orthorhombic-I ZrO2 in Pbca, (101) surface | r2SCAN | γ_surf 1.45 J/m^2 [lab value: ZrO2 (monoclinic, P21/c): mean surface energy 3.4 J/m² (surface enthalpy, anhydrous surface, averaged over facets, calorimetry on nanoparticles)]
C3H5CuN4S in P21/c | r²SCAN+rVV10 | closest C–H contact distance 1.09 Å | first-neighbor distance r(N–N) 1.32 Å | closest C–N contact distance 1.33 Å | closest C–S contact distance 1.74 Å | closest Cu–N contact distance 1.95 Å
Nb3V in Fm-3m | r²SCAN + SOC | anisotropy constant K -0.086 MJ/m³ | magnetic anisotropy energy (MAE) -0.037 meV per magnetic atom
LiRuF6 in R-3 | r²SCAN+SOC | net magnetic moment μ 0.37 μ_B/atom
Hf2Zr3N4 in P-3m1 | r2SCAN | DOS(EF) 0.45 per eV per atom
Sc2SiS in R-3m, at a temperature of 600 K | r2SCAN (remark: metallic, and in good metals electrons carry most of the heat; the lattice part leaves out scattering by electrons, so may be too high) | a-axis lattice thermal conductivity of a single 100 nm grain 6.2 W/m-K | lattice contribution to the thermal conductivity along b within one grain of size 100 nm 6.2 W/m-K | grain-interior phonon thermal conductivity parallel to c at 100 nm grain size 5.9 W/m-K
Mg3WRh4 in I4/mmm, neutral W_{Rh} defect, calculated in a cell of 32 atoms | PBEsol | N(E) within ~0.4 eV of EF 0.425 states/eV per atom
BaMg5As4 in P-3m1, V_{Mg} defect, defect at 2d (1/3, 2/3, 0.66), optimal synthesis conditions for its formation | r²SCAN with HSE06 band edges (remark: further charges may be stable) | defect formation energy at mid-gap 0.69 eV
CoSnTeO6 in P-31c, at 300 K | r²SCAN+U | 50% thermal conductivity accumulation frequency 70 1/cm | 90% thermal conductivity accumulation frequency 232 1/cm
Zr3NiRhCuAl3 in P-6 | r2SCAN | energy width ΔE of the hyperbolic window 0.31 eV | mean imaginary dielectric constant ε₂ due to interband transitions at wavelengths of 800 to 2500 nm 35
Mg2Cd3S3Se2 in Imm2, +1% strain along the [001] axis, no transverse cell relaxation | HSE06 | theoretical band gap 2.32 eV
W2P3 in C2/m | r2SCAN | average volume per atom 15.6 A^3/atom